Computed values

formula & space group & functional & remark & result \\
\hline
RaTiO3 & P4mm & r²SCAN & - & cell volume V 69.50 Å³; number of atoms in the cell 5 \\
GaAl2InAsSb3 & Pm, #6 & PET-MAD-S 1.6 (machine-learned potential) & - & cell volume V 231.2 Å³; number of atoms in the cell 8 \\
MoMgSrBaO6 & F-43m, #216 & CHGNet 0.3.0 (machine-learned potential) & - & cell volume V (40 atoms) 534.5 Å³ \\
Ga2InAsSb2 & P3m1, #156 & LDA & - & cell volume V 167.0 Å³; number of formula units Z 1 \\
AlAuBe2Te4 & I-42m, #121 & HSE06+D3 & - & cell volume V 396.3 Å³; number of atoms in the cell 16 \\
TaW7 & P-4m2, #115 & EAM (force field) & - & cell volume V (Z = 1) 134.5 Å³ \\
Ni3Ta2P3 & Amm2, #38 & PBEsol & - & cell volume V 215.7 Å³; number of atoms in the cell 16 \\
Ge2Si & P-3m1, #164 & MS2 & - & cell volume V 130.9 Å³; number of formula units Z 2 \\
Pd3Sc2Mg & P4/mmm, #123 & MACE-MPA-0 (machine-learned potential) & - & cell volume V (6 atoms) 105.2 Å³; volume per atom 17.53 Å³ \\
Ag2SrSi2 & I4/mmm, #139 & LAK & - & cell volume V 212.3 Å³; number of formula units Z 2 \\
SnPb6Se7 & I4/mmm, #139 & PET-OMat-S (machine-learned potential) & - & cell volume V 832.5 Å³; number of atoms in the cell 28 \\
HfScP2 & I4_1/amd, #141 & r2SCAN+SOC & - & cell volume V (16 atoms) 290.7 Å³ \\
In4AsP2N & P-42m, #111 & GFN1-xTB (tight binding) & - & cell volume V (Z = 1) 194.2 Å³ \\
FeZnCa2Si4O12 & C2, #5 & r2SCAN+U & - & cell volume V 448.4 Å³; number of atoms in the cell 40 \\
Mo2HfSi6 & C222, #21 & PBEsol & - & cell volume V 253.8 Å³; number of formula units Z 2 \\
AuBa2 & I4/mmm, #139 & HISS & - & cell volume V 257.9 Å³; number of atoms in the cell 6; volume per atom 42.98 Å³ \\
C14 MgCo2 & P63/mmc & r²SCAN & - & cell volume V 158.3 Å³; number of atoms in the cell 12 \\
Ag4SrP2 & R-3m, #166 & r2SCAN+D3(BJ) & - & cell volume V (hexagonal axes, 21 atoms) 407.0 Å³; volume per atom 19.38 Å³ \\
Sr14K2Ge3Te9 & P2, #3 & r2SCAN+rVV10 & - & cell volume V (28 atoms) 962.4 Å³; volume per atom 34.37 Å³ \\
PTaC2 & P3m1, #156 & PET-MAD-S 1.6 (machine-learned potential) & doubtful: it relaxed to a cell whose proportions differ from the given one's by over 8% & cell volume V 124.1 Å³; number of atoms in the cell 8 \\
ScSbS2F2 & Pmn2_1, #31 & optB88-vdW & - & cell volume V 239.6 Å³; number of atoms in the cell 12; volume per atom 19.97 Å³ \\
3C-silver & - & EAM (force field) & - & cell volume V 68.42 Å³; number of atoms in the cell 4 \\
Ag5Co6Ru3 & P3m1, #156 & SevenNet-0 (machine-learned potential) & - & cell volume V 198.3 Å³; number of atoms in the cell 14; volume per atom 14.16 Å³ \\
B2 cobalt aluminide & Pm-3m, #221 & vdW-DF-cx & - & cell volume V (Z = 1) 22.65 Å³ \\
Cs2AgBiBr6 & Fm-3m & rev-vdW-DF2 & - & cell volume V (40 atoms) 1440 Å³ \\
Al3In4N4Sb3 & R3m, #160 & r²SCAN & - & cell volume V (hexagonal axes) 852.4 Å³; number of formula units Z 3; volume per atom 20.30 Å³ \\
Hf3AuCu2 & P4/mmm & r2SCAN+SOC & - & cell volume V 104.9 Å³; number of atoms in the cell 6; volume per atom 17.49 Å³ \\
MnBC & P-6m2, #187 & MACE-MPA-0 (machine-learned potential) & - & cell volume V 24.29 Å³; number of atoms in the cell 3 \\
HgSe (mercury selenide) & I-43m, #217 & Stillinger-Weber (force field) & - & cell volume V 633.8 Å³; number of formula units Z 8 \\
Mo2Sb3P2 & C2/m & r2SCAN+rVV10 & - & cell volume V (Z = 2) 298.1 Å³ \\
Ga3In2ScN6 & Cm, #8 & PBE & - & cell volume V (24 atoms) 326.5 Å³ \\
Tm13In2 & P-1 & r2SCAN+rVV10 & - & cell volume V 428.1 Å³; number of atoms in the cell 15 \\